Simulation summary

DFT-r2SCAN gives the copper titanium telluride Cu$_{4}$TiTe$_{4}$ (I$\bar{4}$2m, No. 121) a constant-volume heat capacity at 50 K of 89.1 J/(mol K), a constant-volume heat capacity at 100 K of 162.0 J/(mol K), a constant-volume heat capacity at 200 K of 204.3 J/(mol K), a constant-volume heat capacity at 298 K of 215.1 J/(mol K), a constant-volume heat capacity at 600 K of 222.3 J/(mol K) and a constant-volume heat capacity at 1000 K of 223.2 J/(mol K).
DFT-r2SCAN predicts that Ba$_{3}$Au$_{3}$Zn$_{8}$ intermetallic (Immm, No. 71) has an energy above the ground-state hull of 77 meV/atom, an E$_{coh}$ of 2.38 eV per atom, a DOS at E$_{F}$ of 0.44 per eV per atom, a bare Sommerfeld coefficient of 14.4 mJ/(mol K²), a crystallographic density D$_{x}$ of 7.70 g/cm^3 and a ΔH$_{f}$ (incl. SOC) of -0.375 eV per atom.
DFT-r2SCAN gives BaMg$_{2}$Sn$_{4}$ intermetallic (Immm, No. 71) an energy above the ground-state hull of 91 meV/atom, an E$_{coh}$ of 2.97 eV per atom, a DOS at E$_{F}$ of 0.26 per eV per atom, a bare Sommerfeld coefficient of 4.27 mJ/(mol K²), a crystallographic density D$_{x}$ of 5.21 g/cm^3 and a ΔH$_{f}$ (incl. SOC) of -0.325 eV per atom.
DFT-r2SCAN predicts that the lanthanum nickel germanide La$_{3}$Ni$_{4}$Ge$_{4}$ (Immm, No. 71) has a constant-volume heat capacity at 50 K of 104 J/(mol K), a constant-volume heat capacity at 100 K of 197 J/(mol K), a constant-volume heat capacity at 200 K of 251 J/(mol K), a constant-volume heat capacity at 298 K of 263 J/(mol K), a constant-volume heat capacity at 600 K of 272 J/(mol K) and a constant-volume heat capacity at 1000 K of 273 J/(mol K).
DFT-r2SCAN gives ZrRhPdZn (I-4m2) an energy above the ground-state hull of 15 meV/atom, an E$_{coh}$ of 4.93 eV per atom, a DOS at E$_{F}$ of 0.32 per eV per atom, a bare Sommerfeld coefficient of 3.04 mJ/(mol K²) and a crystallographic density D$_{x}$ of 9.68 g/cm^3.
DFT-r2SCAN gives Sc$_{4}$Ag$_{2}$AuIn intermetallic (R$\bar{3}$m, No. 166) an energy above the ground-state hull of 9 meV/atom, an E$_{coh}$ of 3.97 eV per atom, a DOS at E$_{F}$ of 0.69 per eV per atom, a bare Sommerfeld coefficient of 12.96 mJ/(mol K²), a crystallographic density D$_{x}$ of 7.21 g/cm^3 and a ΔH$_{f}$ (incl. SOC) of -0.522 eV per atom.
r2SCAN+U+rVV10 gives CoBr$_{2}$·2H$_{2}$O (C2/m, No. 12) a phonon entropy S$_{ph}$(50 K) of 29.7 J/(mol K), a phonon entropy S$_{ph}$(100 K) of 76.5 J/(mol K), a phonon entropy S$_{ph}$(200 K) of 152.1 J/(mol K), a phonon entropy S$_{ph}$(298 K) of 207.9 J/(mol K), a phonon entropy S$_{ph}$(600 K) of 321.3 J/(mol K) and a phonon entropy S$_{ph}$(1000 K) of 414.0 J/(mol K).
When GaP (F-43m) is measured, the heat capacity is 43.8 J/(mol K) (298 K). r2SCAN, quasi-harmonic to first order, at constant pressure, with the electrons' part, if any gives zinc-blende GaP (F-43m) a C$_{p}$(300 K) from r2SCAN of 43.6 J/(mol K).
r2SCAN+rVV10 predicts that Ba2Pd (P63mc) has an energy above the ground-state hull of 0.0 meV/atom, an E$_{coh}$ of 3.38 eV per atom, a DOS at E$_{F}$ of 0.43 per eV per atom, a bare Sommerfeld coefficient of 3.06 mJ/(mol K²) and a crystallographic density D$_{x}$ of 4.70 g/cm^3.
DFT-r2SCAN predicts that Ba2SiO2S2 (P21/m) has a phonon entropy S$_{ph}$(50 K) of 24.5 J/(mol K), a phonon entropy S$_{ph}$(100 K) of 70.7 J/(mol K), a phonon entropy S$_{ph}$(200 K) of 145.6 J/(mol K), a phonon entropy S$_{ph}$(298 K) of 200.2 J/(mol K), a phonon entropy S$_{ph}$(600 K) of 309.4 J/(mol K) and a phonon entropy S$_{ph}$(1000 K) of 395.5 J/(mol K).
DFT-r2SCAN predicts that CaYGe2 (Amm2) has an energy above the ground-state hull of 45 meV/atom, an E$_{coh}$ of 4.31 eV per atom, a DOS at E$_{F}$ of 0.54 per eV per atom, a bare Sommerfeld coefficient of 5.12 mJ/(mol K²) and a crystallographic density D$_{x}$ of 4.86 g/cm^3.
DFT-r2SCAN predicts that Li$_{2}$MgIr intermetallic (P$\bar{4}$3m, No. 215) has an energy above the ground-state hull of 122 meV/atom, an E$_{coh}$ of 3.15 eV per atom, a DOS at E$_{F}$ of 0.32 per eV per atom, a bare Sommerfeld coefficient of 3.00 mJ/(mol K²), a crystallographic density D$_{x}$ of 6.58 g/cm^3 and a ΔH$_{f}$ (incl. SOC) of -0.129 eV per atom.
DFT-r2SCAN gives ZrMnRuRh intermetallic (F$\bar{4}$3m, No. 216) an energy above the ground-state hull of 30 meV/atom, an E$_{coh}$ of 5.73 eV per atom, a DOS at E$_{F}$ of 0.77 per eV per atom, a bare Sommerfeld coefficient of 7.24 mJ/(mol K²) and a crystallographic density D$_{x}$ of 9.27 g/cm^3.
PBEsol+DMFT gives the L12 TiIr$_{3}$ (111) surface (Pm$\bar{3}$m, No. 221) (thickness t = 8.9 Å) an electronic specific-heat coefficient γ of 14.532 mJ/(mol K²).
PBEsol+DMFT gives the scandium zirconium niobium carbide ScZr$_{2}$NbC$_{4}$ (P2/m, No. 10) an electronic specific-heat coefficient γ of 2.824 mJ/(mol K²).
DFT-r2SCAN gives SrMg6Ge2 (P4/mmm) an energy above the ground-state hull of 51 meV/atom, an E$_{coh}$ of 2.48 eV per atom, a DOS at E$_{F}$ of 0.30 per eV per atom, a bare Sommerfeld coefficient of 6.30 mJ/(mol K²) and a crystallographic density D$_{x}$ of 3.02 g/cm^3.
PBEsol+DMFT predicts that the lanthanum nickel phosphide La$_{2}$NiP$_{2}$ (I4/mmm, No. 139) has an electronic specific-heat coefficient γ of 4.365 mJ/(mol K²).
DFT-r2SCAN predicts that the strontium silver germanide SrAg$_{2}$Ge$_{2}$ (I4/mmm, No. 139) has a constant-volume heat capacity at 50 K of 58.0 J/(mol K), a constant-volume heat capacity at 100 K of 98.0 J/(mol K), a constant-volume heat capacity at 200 K of 116.5 J/(mol K), a constant-volume heat capacity at 298 K of 121.0 J/(mol K), a constant-volume heat capacity at 600 K of 124.0 J/(mol K) and a constant-volume heat capacity at 1000 K of 124.5 J/(mol K).
DFT-r2SCAN predicts that Hf$_{2}$RhGa$_{3}$ intermetallic (P6$_{3}$/mmc, No. 194) has an energy above the ground-state hull of 47 meV/atom, an E$_{coh}$ of 5.11 eV per atom, a DOS at E$_{F}$ of 0.30 per eV per atom, a bare Sommerfeld coefficient of 4.26 mJ/(mol K²), a crystallographic density D$_{x}$ of 11.05 g/cm^3 and a ΔH$_{f}$ (incl. SOC) of -0.658 eV per atom.
PBEsol+DMFT gives V$_{2}$NiPt$_{2}$Pd intermetallic (Pmm2, No. 25) an electronic specific-heat coefficient γ of 16.014 mJ/(mol K²).
DFT-r2SCAN gives TiPdCuAl intermetallic (F$\bar{4}$3m, No. 216) an energy above the ground-state hull of 0.0 meV/atom, an E$_{coh}$ of 4.64 eV per atom, a DOS at E$_{F}$ of 0.45 per eV per atom, a bare Sommerfeld coefficient of 4.28 mJ/(mol K²) and a crystallographic density D$_{x}$ of 7.14 g/cm^3.
r2SCAN+rVV10 gives CuC10N4H4S4Cl2 (P-1) a constant-volume heat capacity at 50 K of 78 J/(mol K), a constant-volume heat capacity at 100 K of 150 J/(mol K), a constant-volume heat capacity at 200 K of 248 J/(mol K), a constant-volume heat capacity at 298 K of 320 J/(mol K), a constant-volume heat capacity at 600 K of 462 J/(mol K) and a constant-volume heat capacity at 1000 K of 540 J/(mol K).
DFT-PBEsol gives cubic antiperovskite Mg$_{3}$NSb a lowest zone-center optical phonon frequency (negative if imaginary) of 153.8 cm^-1, an average linear thermal expansion coefficient at 300 K of 13.66 10⁻⁶/K, a Grüneisen constant γ at 300 K of 1.559, a C$_{p}$(300 K) of 110.40 J/(mol K) and an entropy (298.15 K) of 124.90 J/(mol K).
DFT-r2SCAN predicts that YZrMo$_{4}$ intermetallic (F$\bar{4}$3m, No. 216) has an energy above the ground-state hull of 94 meV/atom, an E$_{coh}$ of 5.36 eV per atom, a DOS at E$_{F}$ of 0.73 per eV per atom, a bare Sommerfeld coefficient of 10.32 mJ/(mol K²) and a crystallographic density D$_{x}$ of 8.24 g/cm^3.
DFT-r2SCAN predicts that Ti4Mo3 (Cm) has an energy above the ground-state hull of 31 meV/atom, an E$_{coh}$ of 5.16 eV per atom, a DOS at E$_{F}$ of 1.08 per eV per atom, a bare Sommerfeld coefficient of 17.85 mJ/(mol K²) and a crystallographic density D$_{x}$ of 7.04 g/cm^3.
DFT-r2SCAN predicts that Sc$_{2}$Ni$_{9}$Cu intermetallic (P4/mmm, No. 123) has an energy above the ground-state hull of 67 meV/atom, an E$_{coh}$ of 4.69 eV per atom, a DOS at E$_{F}$ of 0.84 per eV per atom, a bare Sommerfeld coefficient of 23.8 mJ/(mol K²) and a crystallographic density D$_{x}$ of 7.97 g/cm^3.
DFT-r2SCAN predicts that HfMnRhIr intermetallic (F$\bar{4}$3m, No. 216) has an energy above the ground-state hull of 0.0 meV/atom, an E$_{coh}$ of 6.37 eV per atom, a DOS at E$_{F}$ of 0.26 per eV per atom, a bare Sommerfeld coefficient of 2.40 mJ/(mol K²), a crystallographic density D$_{x}$ of 13.91 g/cm^3 and a ΔH$_{f}$ (incl. SOC) of -0.830 eV per atom.
harmonic phonons (r2SCAN, with PBEsol+U's Born charges) predicts that the barium iron oxide BaFe$_{2}$O$_{4}$ (Cmc2$_{1}$, No. 36) has an ω$_{upper}$/ω$_{lower}$ of the lowest phonon gap (r2SCAN, 1 if none) of 1.09, a zero-point energy E$_{ZP}$ from r2SCAN phonons of 58.8 meV/atom, a r2SCAN vibrational entropy at 298 K of 167.3 J/(mol K) and a molar heat capacity at constant volume at 298 K (harmonic, r²SCAN) of 139.3 J/(mol K).
PBEsol+DMFT predicts that VSe2 (R3m) has an electronic specific-heat coefficient γ of 14.418 mJ/(mol K²).
DFT-r2SCAN gives Mn8Fe3N8 (C2/m) an energy above the ground-state hull of 78 meV/atom, an E$_{coh}$ of 4.53 eV per atom, a DOS at E$_{F}$ of 0.27 per eV per atom, a bare Sommerfeld coefficient of 12.0 mJ/(mol K²) and a crystallographic density D$_{x}$ of 6.25 g/cm^3.
DFT-r2SCAN gives Cu$_{2}$MgAsSe$_{4}$ (I$\bar{4}$2m, No. 121) an energy above the ground-state hull of 86 meV/atom, an E$_{coh}$ of 3.23 eV per atom, a DOS at E$_{F}$ of 0.42 per eV per atom, a bare Sommerfeld coefficient of 7.92 mJ/(mol K²) and a crystallographic density D$_{x}$ of 4.80 g/cm^3.
PBEsol+DMFT predicts that TiRhCo2 (P4/mmm) has an electronic specific-heat coefficient γ of 18.184 mJ/(mol K²).